Simulation summary

GGA-PBEsol gives Fr2Pd2Br3Cl3 in R-3m a volume of the conventional unit cell (hexagonal axes) of 794.8 Å³ and a number of atoms in the cell of 30.
HSE gives AgBC4PN3 in R3m a volume of the conventional unit cell (hexagonal axes) of 626.0 Å³ and a number of atoms in the cell of 30.
r²SCAN predicts that ScW4N6 in P-31m has a volume of the conventional unit cell (22 atoms) of 234.5 Å³.
r²SCAN gives La$_{4}$O$_{19}$Os$_{6}$ in I23, #197 a volume of the conventional unit cell (Z = 2) of 740.7 Å³.
r²SCAN gives AlSc$_{3}$Si$_{2}$ in Immm, #71 a volume of the conventional unit cell of 225.1 Å³ and a number of atoms in the cell of 12.
r2SCAN+U predicts that O$_{2}$W in Pbcn, #60 has a volume of the conventional unit cell of 139.8 Å³, a number of formula units Z of 4 and a volume per atom of 11.65 Å³.
GGA-PBEsol predicts that AgNiSn$_{2}$ in P2$_{1}$/m, #11 has a volume of the conventional unit cell (8 atoms) of 148.8 Å³ and a volume per atom of 18.59 Å³.
r2SCAN+rVV10 predicts that INU in P4/nmm, #129 has a volume of the conventional unit cell (Z = 2) of 143.9 Å³ and a volume per atom of 23.99 Å³.